Simulation summary

Q: What does r2SCAN+rVV10 give for NaAgSc$_{2}$O$_{4}$ [#194]?
A: The magnetic moment per formula unit is 0.00 μB.

Task: estimate the r2SCAN+U result for Cs$_{2}$InPu$_{3}$O$_{12}$ [#12].
Answer: magnetic moment 0.00 μB per formula unit

Task: estimate the LDA result for VNb2S3Se3 [P3m1] (remark: another spin order may be lower).
Answer: magnetic moment 0.80 μB per formula unit

Q: What does rev-vdW-DF2 give for TlSrCl$_{3}$ [#63]?
A: The magnetic moment per formula unit is 0.00 μB.

Task: estimate the PBE result for hexagonal barium vanadium sulfide [#194].
Answer: total magnetic moment 0.77 μB/formula unit

Q: What does r2SCAN give for EuLu$_{2}$F$_{8}$ [#12]?
A: The magnetic moment per formula unit is 7.00 μB.

Q: What does r2SCAN+rVV10 give for Ag$_{3}$AuGa$_{4}$Te$_{8}$ [#17]?
A: The total magnetic moment is 0.00 μB per formula unit.

Q: What does r2SCAN+U give for NiRhF$_{4}$ [#2]?
A: The magnetic moment per formula unit is 0.00 μB.

Q: What does r2SCAN give for LaTaN$_{3}$ [#47]?
A: The net moment per formula unit is 0.00 μB.

Task: estimate the r2SCAN+rVV10 result for calcium thiocyanate (Ca(SCN)$_{2}$) [#14].
Answer: magnetic moment per formula unit 0.00 μB

Task: estimate the PBE0 result for ScTaO3F2 [Pba2].
Answer: net magnetic moment 0.00 μB per formula unit

Task: estimate the r2SCAN result for Cu2HgSnS4 [I-42m].
Answer: net magnetic moment 0.00 μB/formula unit

Q: What does r2SCAN give for Ti$_{3}$Mo$_{2}$Tc$_{3}$ [#71]?
A: The magnetic moment is 0.00 μB/formula unit.

Q: What does r2SCAN+rVV10 give for Ba$_{2}$BS$_{6}$ [#14]?
A: The total magnetic moment per formula unit is 0.00 μB.

Q: What does r2SCAN+rVV10 give for TiMoH$_{2}$S$_{2}$ [#26]?
A: The net magnetic moment is 0.00 μB/formula unit.

Task: estimate the r2SCAN result for ZrV2CrC4 [R3m] (remark: another spin order may be lower).
Answer: total magnetic moment 2.07 μB/formula unit

Task: estimate the r2SCAN+U result for chromium tetrafluoride (CrF$_{4}$) [#15].
Answer: magnetic moment 0.00 μB per formula unit

Task: estimate the r2SCAN result for FePd$_{23}$Sb$_{12}$Te$_{12}$ [#146] (remark: the magnetic order is undecided).
Answer: magnetic moment 0.00 μB per formula unit

Task: estimate the r2SCAN result for Ce2Cu2O2TeSe [P4mm].
Answer: total spin moment 2.0 μB/formula unit

Task: estimate the WC result for CoRh$_{2}$Pt [#119].
Answer: net magnetic moment 2.33 μB per formula unit

Task: estimate the HISS result for Co$_{4}$CuAgAl$_{4}$ [#6] (remark: doubtful: the cell isn't fully relaxed; another spin order may be lower).
Answer: total magnetic moment per formula unit 7.05 μB

Q: What does r2SCAN give for Ca6CoP4 [P63mc]?
A: The magnetic moment is 1.00 μB per formula unit.

Task: estimate the HSE06 result for OsW$_{7}$O$_{24}$ [#1].
Answer: total magnetic moment per formula unit 0.00 μB

Task: estimate the MS1 result for RbErO$_{2}$ [#166] (remark: other calculations of this phase find no net moment).
Answer: magnetic moment 3.0 μB per formula unit

Task: estimate the r2SCAN result for Cs$_{2}$La$_{4}$IrSi$_{11}$ [#187].
Answer: net moment 0.00 μB/formula unit

Task: estimate the r2SCAN result for YPaO$_{4}$ [#123].
Answer: net magnetic moment 0.00 μB per formula unit

Task: estimate the r2SCAN result for Ti$_{3}$NbIn$_{2}$N$_{2}$ [#156] (remark: the magnetic order is undecided).
Answer: net moment per formula unit 0.14 μB

Task: estimate the r2SCAN+rVV10 result for TiMoReSe$_{6}$ [#156] (remark: another spin order may be lower).
Answer: magnetic moment 0.73 μB/formula unit

Q: What does r2SCAN+rVV10 give for CsCrP$_{2}$Se$_{7}$ [#5]?
A: The magnetic moment is 0.00 μB per formula unit.

Task: estimate the r2SCAN+rVV10 result for LiGdGe₃₀Te₂₄Se₈ [P1] (remark: the magnetic order is undecided).
Answer: magnetic moment 7.00 μB/formula unit

Task: estimate the r2SCAN result for GdLuO$_{3}$ [#73].
Answer: net moment m per formula unit 0.00 Bohr magnetons

Task: estimate the r2SCAN result for CaMn$_{2}$Bi$_{2}$ [#164].
Answer: net moment m per formula unit 0.00 Bohr magnetons